Simulation summary

Compound & Symmetry & Case & Theory & Harmonic phonon specific heat C$_{ph}$ at 298 K using the r2SCAN functional [J/(mol K)] \\
\hline
Gd2CoIrB4 & P21/m & - & r2SCAN+rVV10, harmonic, at constant volume & 150.4 \\
Sc$_3$AsTe$_2$ & R$\bar{3}$m & - & r2SCAN+rVV10, harmonic, at constant volume & 141.0 \\
Ca$_2$BiScO$_6$ (calcium bismuth scandium oxide) & P2$_1$/c & - & r2SCAN, harmonic, at constant volume & 201 \\
Hf$_2$ZrGe$_2$ (hafnium zirconium germanide) & P4/mbm & - & r2SCAN, harmonic, at constant volume & 118.5 \\
intermetallic Ti$_2$Cu & I4/mmm & - & r2SCAN, harmonic, at constant volume & 69.3 \\
hexagonal lithium zinc antimonide (LiZnSb) & - & element: Li & r2SCAN, harmonic, at constant volume & 71.1 \\
CdIn$_3$Sb$_3$Te & R3m & element: Te & r2SCAN+rVV10, harmonic, at constant volume & 193.6 \\
SrIr$_3$Ge$_2$ (strontium iridium germanide) & P6/mmm & - & r2SCAN, harmonic, at constant volume & 142.8 \\
ThOs$_2$P$_2$ (thorium osmium phosphide) & Pnma & - & r2SCAN+rVV10, harmonic, at constant volume & 111.0 \\
intermetallic AcNi$_2$ & Fd$\bar{3}$m & - & r2SCAN, harmonic, at constant volume & 72.6 \\
BiPa$_2$S$_6$ (bismuth protactinium sulfide) & P$\bar{3}$ & - & r2SCAN+rVV10, harmonic, at constant volume & 208.8 \\
LuNbC2 & R-3m & - & r2SCAN, harmonic, at constant volume & 76.8 \\